crystal, method, remark, κAF(600 K) [W m-1 K-1]
Se0.56Sb0.39Ag0.05 glass, r²SCAN+rVV10, a learned potential made the glass; this method failed its lab check; its conductivities tend to be low, 0.179